First-principles data

r²SCAN and r²SCAN+rVV10 predicts that tetragonal MgCdTe₂ [I4̄2d] (remark: signs depend on the cell's orientation) has a Pockels tensor component r63 (electronic part) of -3.15 pm/V and a Pockels tensor component r41 (electronic part) of -3.14 pm/V.
DFT-r2SCAN gives orthorhombic MgBeO₂ [Pna2₁] (remark: signs depend on the cell's orientation) a Pockels tensor component r33 (electronic part) of 0.46 pm/V, a Pockels tensor component r51 (electronic part) of -0.22 pm/V, a Pockels tensor component r13 (electronic part) of -0.22 pm/V, a Pockels tensor component r23 (electronic part) of -0.07 pm/V and a Pockels tensor component r42 (electronic part) of -0.07 pm/V.